Calculated properties

AlBN₂ (space group R3m, no. 160)
functional: TPSS
cell volume (hexagonal axes, 12 atoms): 99.54 Å³

intermetallic TlCd (space group P4/mmm, no. 123)
functional: PET-OMat-S (machine-learned potential)
remark: doubtful: it relaxed to a cell whose proportions differ from the given one's by over 8%
cell volume (2 atoms): 56.02 Å³
volume per atom: 28.01 Å³

silver selenide (AgSe₂) (space group Pnnm, no. 58)
functional: r2SCAN
cell volume (6 atoms): 141.1 Å³
volume per atom: 23.52 Å³

GaAl5P6 (space group C2/m)
functional: GFN1-xTB (tight binding)
cell volume: 425.2 Å³
number of atoms in the cell: 24

magnesium cobalt zinc oxide (MgCoZn₈O₁₀) (space group P3m1, no. 156)
functional: PBE+U
cell volume: 247.4 Å³
number of formula units Z: 1

PNO (space group Cc)
functional: r2SCAN
cell volume: 150.6 Å³
number of formula units Z: 4

GaTeBr (space group Pnnm, no. 58)
functional: r²SCAN+D4
cell volume (12 atoms): 375.6 Å³

niobium nickel germanide (NbNiGe) (space group I4/mmm, no. 139)
functional: optB86b-vdW
cell volume: 173.7 Å³
number of atoms in the cell: 12

MgAl₂SeS₃ (space group Cm, no. 8)
functional: LDA
cell volume: 302.8 Å³
number of formula units Z: 2

lanthanum zirconium oxide (La₂Zr₂O₇) (space group C2/m, no. 12)
functional: PBEsol
cell volume (Z = 2): 393.6 Å³

tantalum niobium carbide (Ta₄Nb₂C₃) (space group P3m1, no. 156)
functional: LDA
cell volume (Z = 1): 120.6 Å³

intermetallic Au₂InSn₃ (space group P4̄m2, no. 115)
functional: optB88-vdW
cell volume: 154.8 Å³
number of atoms in the cell: 6